First-principles data

Within DFT-r2SCAN, ZnInGaO$_4$ (R3m) is found to have an electron mass in the lightest direction of 0.23 mₑ, an electron mass in the heaviest direction of 0.24 mₑ, an electrons' distance to the next band at their edge of 3.19 eV, an electrons' least distance to the next band, among the states near their edge of 3.01 eV, a distance from the electrons' edge to the other spin's of 0.00 eV and a hole mass in the lightest direction of 1.56 mₑ. Experiment gives ZnInGaO4 (amorphous) an electron mass of 0.34 m_e.